Simulation summary

When triclinic AuSeO₃ (P-1, #2) is calculated with r²SCAN+rVV10, the mean Bader charge (Au) is 0.89 e, the mean Bader charge (Se) is 2.10 e and the mean Bader charge (O) is -1.00 e. We ran r2SCAN meta-GGA on La2Pt4Al5 (Fmmm) and found that its mean Bader charge (La) is 1.59 e, its mean Bader charge (Pt) is -2.72 e and its mean Bader charge (Al) is 1.54 e. When B2Cl4 (Pbca) is calculated with r²SCAN+rVV10, the mean Bader charge (B) is 1.41 e and the mean Bader charge (Cl) is -0.70 e. We ran r²SCAN+rVV10 on AcAgMgTe3 (P21/m) and found that its mean Bader charge (Ag) is 0.03 e, its mean Bader charge (Mg) is 1.65 e, its mean Bader charge (Ac) is 1.89 e and its mean Bader charge (Te) is -1.19 e. We ran r2SCAN meta-GGA on tetragonal Ce₂Pd₂In (P4/mbm, #127) and found that its mean Bader charge (Ce) is 1.42 e, its mean Bader charge (Pd) is -1.18 e and its mean Bader charge (In) is -0.47 e. When tetragonal PrRh₂P₂ (P4/nmm, #129) is calculated with r2SCAN meta-GGA, the mean Bader charge (Pr) is 1.63 e, the mean Bader charge (Rh) is -0.38 e and the mean Bader charge (P) is -0.43 e. We ran r2SCAN meta-GGA on La3Ni2Si2 (Immm) and found that its mean Bader charge (La) is 1.35 e, its mean Bader charge (Ni) is -0.80 e and its mean Bader charge (Si) is -1.23 e. When orthorhombic Nb₂FeB₂ (Immm, #71) is calculated with r2SCAN meta-GGA, the mean Bader charge (Nb) is 1.17 e, the mean Bader charge (Fe) is -0.14 e and the mean Bader charge (B) is -1.10 e.